monoclinic NbPd$_{2}$ in C2/m, #12 / DFT (r2SCAN) / unit-cell volume 93.45 Å³ / number of formula units Z 2
orthorhombic HfZrTi$_{2}$Nb$_{4}$Ge$_{4}$ in Amm2, #38 / DFT (r2SCAN) / unit-cell volume 425.4 Å³ / number of atoms in the cell 24 / volume per atom 17.72 Å³
hetaerolite (zinc manganite) / SCAN / unit-cell volume 299.0 Å³ / number of atoms in the cell 28
CoAuCu in P3m1 / WC / unit-cell volume 40.55 Å³ / number of formula units Z 1